DFT results

Calculations on BaPtAlSn<sub>2</sub> in Imm2, orthorhombic with DFT (r2SCAN) yield a unit cell volume (Z = 2) of 253.7 Å³ and a volume per atom of 25.37 Å³.